[r2SCAN] ZnFe4N in C2/c, no. 15: mean Bader basin volume (Fe) = 11.3 Å³, mean Bader basin volume (Zn) = 13.1 Å³, mean Bader basin volume (N) = 8.6 Å³
[mBEEF] CuCo2Nb in Fm-3m, no. 225: density of states within about 0.2 eV of the Fermi level = 0.331 states/eV per atom, mean Fermi velocity = 3.189 10⁵ m/s
[r2SCAN] Ti3Fe2In in P4/mmm: log moment slope with log volume = 2.20, hydrostatic bulk modulus = 113 GPa
[HSEsol] Ir2RhCu in I-4m2: calculated band gap = 0.00 eV
[PBEsol+SOC] IrAl4Ge in I41/amd: highest phonon energy = 49 meV
[r2SCAN+rVV10] Sb2Te(0001) [P-3m1]/Sr3GeO(010) [Pnma] junction: shortest distance across = 3.25 Å, interface dipole = 1.55 eV
[r2SCAN+rVV10] MoSiO2 in P3m1, no. 156: formation energy = -1.33 eV/atom
[GW (G₀W₀@r2SCAN)] Ti2ZrBa3O9 in Amm2, no. 38, at 6 GPa: calculated band gap = 3.65 eV
[r2SCAN+U] UInTl2I6 in R3, no. 146: formation energy = -0.91 eV/atom
[PBEsol] RuUB4 in Cmmm, no. 65: density of states within about 0.4 eV of the Fermi level = 0.923 states/eV per atom
[r2SCAN] Ag5YLa6 in Cmmm, no. 65: electrons per atom (filled shells, Ag 4d) = 9.7, band centre from the Fermi level (filled shells, Ag 4d) = -4.99 eV
[r2SCAN] BaS3O9 in P21, no. 4: electron effective mass = 16.00 m_e
[r2SCAN+rVV10] TiMo2Ru in Immm: formation energy = -0.24 eV/atom
[an independent-particle absorption spectrum (r2SCAN, shifted to HSE06's gap)] SrGe2O5 in Pbam, no. 55: calculated height of the onset of absorption above the band gap = 0.28 eV, birefringence at 589 nm = 0.071, refractive index at 589 nm = 1.89
[r2SCAN] Zr3HfAs4 in P3m1, no. 156: reflectance (450 nm) = 38 %, reflectance (550 nm) = 46 %, reflectance (633 nm) = 54 %, reflectance (650 nm) = 54 %
[SG4] In3Zn2AlPt3Ba3 in Cm, no. 8 (remark: doubtful): energy of mixing from BaPtZnIn and BaPtAlIn in the R3m structure = -5.461 meV/atom
[mBEEF] Ni5RuSi6 in Pmm2, no. 25: volume = 11.5 Å³/atom
[PBEsol] Lu2NbVCo8 in P-4m2, 1 + 1 superlattice: mean distance to the nearest neighbour = 2.495 Å, lattice constant a = 4.753 Å, lattice constant c = 6.729 Å, mean distance from Nb to its 16 nearest neighbours = 2.830 Å, mean distance from V to its 16 nearest neighbours = 2.808 Å
[HSE06] Na8CsB21O36 in I-4, no. 82, substitutional silicon on the boron site (Si_B), site 8g at 0.12 0.77 0.17: transition level above valence band (+1/-1) = 5.57 eV, transition level below conduction band (+1/-1) = 0.98 eV
[r2SCAN+rVV10] SrSb2O4 in C2/m, no. 12: elastic constant (C44) = 28.6 GPa, elastic constant (C55) = 5.9 GPa, elastic constant (C66) = 11.5 GPa, elastic constant (C15) = 4.0 GPa, elastic constant (C25) = -1.7 GPa, elastic constant (C35) = 0.7 GPa
[HSE12s] IrBaO2 in Cmcm, no. 63: density of states within about 0.2 eV of the Fermi level = 0.362 states/eV per atom
[r2SCAN+rVV10 with HSE06 band edges] GaAs(110) [F-43m]/AlAs(110) [F-43m] interface (remark: this method missed its lab check): conduction offset (film less substrate) = -0.03 eV [expt.: the interface of GaAs with AlAs: conduction band offset 0.29 eV (AlAs's edge is the higher, 300 K)]
[HSE12] CdHgZn2Te4 in Cm, (010) surface, 4.4 Å film: surface electron affinity = 2.89 eV
[r2SCAN] Y2Pd3Ag2 in C2/m: colour CIELAB (L*) = 71, colour CIELAB (a*) = 2, colour CIELAB (b*) = 3, colour CIELAB (C*) = 3